Computed values

tetragonal Cu<sub>2</sub>O<sub>2</sub>SSeY<sub>2</sub> (P4mm, No. 99), holes by r2SCAN + spin-orbit coupling -> thermopower at 600 K for a doping level of 1e+18 cm⁻³ 706 uV/K, thermopower at 600 K for a doping level of 1e+19 cm⁻³ 508 uV/K, thermopower at 600 K for a doping level of 1e+20 cm⁻³ 313 uV/K, thermopower at 600 K for a doping level of 1e+21 cm⁻³ 135 uV/K
orthorhombic CrPa<sub>2</sub>Si<sub>2</sub> (Amm2, No. 38) by r2SCAN meta-GGA -> mass density 9.74 g/cc, formation energy with respect to competing phases -23 meV atom⁻¹, cohesive energy of the solid 5.55 eV per atom, density of states at the Fermi energy 0.98 per eV per atom
monoclinic AsO<sub>5</sub>P (C2/c, No. 15) by r2SCAN meta-GGA -> hole effective mass at 9° from [101] 2.2 m0, hole effective mass at 8° from [10−1] 5.0 m0, m<sub>h</sub>* (∥ b) 7.2 m0
rhombohedral Na<sub>4</sub>Sc<sub>3</sub>Se<sub>8</sub>V (R-3m, No. 166) by r2SCAN meta-GGA -> Bader partial charge averaged over Na sites 0.86 e, Bader partial charge averaged over Sc sites 1.82 e, Bader partial charge averaged over V sites 1.47 e, Bader partial charge averaged over Se sites -1.29 e